First-principles data

| formula | space group | theory | result |
|---|---|---|---|
| YbMgF4 | C2/c | DFT (r2SCAN) | maximum ρλ over the transport axes 249 ×10⁻¹⁶ Ω m² |
| AuMn5Ti6 | Immm | r²SCAN + SOC | μ_orb of Au (spins ∥ c) 0.027 μB; orbital magnetic moment of gold with spins along the a axis 0.027 μB |
| Au4MnMg3 | P4/mmm | DFT (r2SCAN) | Mn 3d electron count per atom (filled states) 5.5; band center ε_3d − E_F of occupied Mn states -3.51 eV; Au 5d electron count per atom (filled states) 9.8; band center ε_5d − E_F of occupied Au states -5.10 eV |
| TiRhPtAl | I-4m2 | DFT (r2SCAN) | average interband ε₂ between 800 and 2500 nm 27 |